Calculated properties

Calculations on LaCr2AlO6 in R3 with r2SCAN+rVV10 (remark: not the ground state) yield a unit-cell volume (hexagonal axes, Z = 3) of 320.6 Å³. Calculations on HfZr3Ni2 in Fmm2 with r2SCAN yield a unit-cell volume of 435.8 Å³ and a number of atoms in the cell of 24. Calculations on Cs2MoF5 in P4/mmm, no. 123 with HISS (remark: not the ground state) yield a unit-cell volume (Z = 1) of 187.4 Å³ and a volume per atom of 23.43 Å³. Calculations on HfTaNbC3 in I4mm with MS-PBEl yield a unit-cell volume of 138.1 Å³, a number of formula units Z of 2 and a volume per atom of 11.51 Å³. Calculations on PbAl2SnO6 in P4/mmm, no. 123 with AM05 yield a unit-cell volume of 104.9 Å³, a number of formula units Z of 1 and a volume per atom of 10.49 Å³. Calculations on CdHgSeTe in R3m, no. 160 with r2SCAN yield a unit-cell volume (hexagonal axes, 12 atoms) of 386.9 Å³. With PBEsol, we obtain for B11 TiAg a unit-cell volume of 66.31 Å³, a number of formula units Z of 2 and a volume per atom of 16.58 Å³. With r2SCAN+rVV10, we obtain for RuO(NO3)2 in P21/c, no. 14 a unit-cell volume of 471.6 Å³, a number of atoms in the cell of 40 and a volume per atom of 11.79 Å³. With PBEsol, we obtain for CsPS2 in R-3m a unit-cell volume (hexagonal axes) of 275.9 Å³, a number of atoms in the cell of 12 and a volume per atom of 22.99 Å³. With PBE, we obtain for GaBP2 in P-4m2 a unit-cell volume of 63.62 Å³ and a number of atoms in the cell of 4. With r2SCAN+rVV10, we obtain for Ca3AsHCl2 in P4/mmm, no. 123 a unit-cell volume (7 atoms) of 180.2 Å³. With r2SCAN, we obtain for NaPtZn2 in Fm-3m, no. 225 a unit-cell volume (16 atoms) of 245.4 Å³.